According to r2SCAN, Gd2CI (P6_3/mmc) has a bulk modulus B0 of 67 GPa.
At the r2SCAN level, Mg16InAl12 (Cm) shows a bulk modulus B0 of 54 GPa.
According to r2SCAN, Cs3SrSiS4I (P2_1/c) has a bulk modulus B0 of 15 GPa.
According to r2SCAN+rVV10, RbCaBiBr6 (P312) has a bulk modulus B0 of 14 GPa.
According to r2SCAN, CuNbO3 (C2/m) has a bulk modulus B0 of 52 GPa.
At the SevenNet-l3i5 (machine-learned potential) level, PtPd6Ag (Fm-3m) shows a bulk modulus B0 of 166 GPa.
According to r2SCAN+U, WBO4 (I4_1/amd) has a bulk modulus B0 of 277 GPa.
At the r2SCAN+U level, AlW3O8 (P-1) shows a bulk modulus B0 of 224 GPa.
According to r2SCAN, NaTiO(AsO4) (P2_1/c) has a bulk modulus B0 of 86 GPa.
According to r2SCAN+rVV10, CsTl2Fe3O6 (P2_1) has a bulk modulus B0 of 37 GPa.
At the r2SCAN level, CrPdPt6 (P4/mmm) shows a bulk modulus B0 of 243 GPa.
At the PET-OMat-S (machine-learned potential) level, Ta2W2Ir (I4/mmm) shows a bulk modulus B0 of 259 GPa.
At the EAM (force field) level, Au4Cu (I4/mmm) shows a bulk modulus B0 of 154 GPa.
At the r2SCAN level, TiVC2 (P6_3/mmc) shows a bulk modulus B0 of 281 GPa.
According to MACE-MPA-0 (machine-learned potential), Ta4W5 (P-3m1) has a bulk modulus B0 of 312 GPa.
According to r2SCAN, Bi3Zn2Ta3O14 (R-3m) has a bulk modulus B0 of 171 GPa.
At the r2SCAN level, Ba5Nb2O9 (I4/mmm) shows a bulk modulus B0 of 116 GPa.
According to r2SCAN+rVV10, HgCd2Se3 (Cc) has a bulk modulus B0 of 54 GPa.
At the r2SCAN+rVV10 level, ordered Hg0.5Cd0.5Se (P-4m2) shows a bulk modulus B0 of 54 GPa.
At the r2SCAN+rVV10 level, Pd3InSb8 (R-3) shows a bulk modulus B0 of 85 GPa.
At the r2SCAN level, Zr4AlPb2N2 (R3m) shows a bulk modulus B0 of 64 GPa.
At the r2SCAN level, Mn5Co6As (Cmmm) shows a bulk modulus B0 of 205 GPa.
At the r2SCAN level, NbTi2Si2C5 (P3m1) shows a bulk modulus B0 of 189 GPa.
As measured, CdSiP2 (I-42d) has a bulk modulus of 97 GPa (chalcopyrite). According to r2SCAN, CdSiP2 (I-42d) has a bulk modulus B0 of 83 GPa.